Calculated properties

## BaCaSnSb2 (space group Cmc21)
r²SCAN+rVV10 results
E_nonpolar − E_polar: 68.5 meV per atom